According to r2SCAN+rVV10, V5Se8 (C2/m) has a net spin moment of 0.69 μ_B/atom. According to r2SCAN+rVV10, Ba2AlBiSb (Pmmn) has a spin polarization ratio at the Fermi level of 5 %. At the r2SCAN with HSE06 band edges level, a Mo_i center in Y2MoO3(SeO3)3 (P-1) (in the growth regime where the defect forms most readily) shows a ΔEf(q = 0) with the Fermi energy at the VBM of 6.76 eV, a ΔEf(q = -1) with the Fermi energy at the VBM of 10.27 eV, a ΔEf(q = -3) with the Fermi energy at the VBM of 17.96 eV and a ΔEf(q = -4) with the Fermi energy at the VBM of 22.35 eV. At the rVV10 level, Nb2Mo3Se10 (Cm) (at 3 GPa) shows a calculated band gap of 0.00 eV. At the r2SCAN level, MgPt5Zn2 (I4/mmm) shows a bulk modulus B of 199 GPa. At the r2SCAN level, Ag8InGa2 (C2/m) shows an absorptive part of the interband relative permittivity at 0.5 eV of 94, an absorptive part of the interband relative permittivity at 0.75 eV of 52, an absorptive part of the interband relative permittivity at 1 eV of 33, an absorptive part of the interband relative permittivity at 1.25 eV of 23, an absorptive part of the interband relative permittivity at 1.5 eV of 18 and an absorptive part of the interband relative permittivity at 2 eV of 13. According to SOGGA, InGa2BSb3P (Cm) (+2% (010) biaxial strain) (remark: doubtful) has an energy relative to the unstrained structure of 6.953 meV atom⁻¹. According to r2SCAN, Ca6Ag5In (Cmmm) has a bandwidth of hyperbolic dispersion of 0.00 eV and an average imaginary part of the interband relative permittivity (800–2500 nm) of 25. According to r2SCAN+rVV10, the Nb2B3(010)/AuSn(10-10) interface has an ideal work of separation (W_sep) of 2.84 J m-2, a d_min (film–substrate) of 2.67 angstrom and a ΔΦ (Nb2B3 relative to AuSn) of -0.223 eV. According to LDA, Ge4SSe3 (Pm) (uniaxial strain ∥ [010]: -2%) (remark: doubtful: it relaxed to a cell whose proportions differ from the given one's by over 8%) has a me* of 0.19 mₑ. At the r2SCAN level, Sr2ZnAl7 (P-4m2) shows a Bader partial charge averaged over Sr sites of 1.33 e, a Bader partial charge averaged over Zn sites of -0.76 e and a Bader partial charge averaged over Al sites of -0.27 e. At the r2SCAN level, Ta3Nb2Fe7 (P-3m1) shows a formation enthalpy of -0.04 eV atom⁻¹. According to r2SCAN, SrLaVO4 (Cc) has a Néel transition temperature of 187 K, a mean-field transition temperature TMF of 435 K, an energy span of the magnon dispersion of 189 meV and a maximum spin-wave velocity of 37 km s⁻¹. In experiments on SrLaVO4 (I4/mmm), the Néel temperature is 10 K (approximate, susceptibility and muSR). According to BLYP, MgYIr2Ga2 (P-3m1) (-2% (0001) biaxial strain) has a calculated band gap of 0.00 eV. According to mBEEF, Fe2IrRh3Pt3 (Cm) (+1.5% (010) biaxial strain) (remark: not the ground state) has a calculated band gap of 0.00 eV. At the r2SCAN+rVV10 and r2SCAN level, RbCu2TaSe4 (Ama2) shows a C11 of 47.3 GPa, a C12 of 12.1 GPa, a C13 of 13.1 GPa, a C22 of 37.5 GPa, a C23 of 17.0 GPa and a C33 of 77.9 GPa.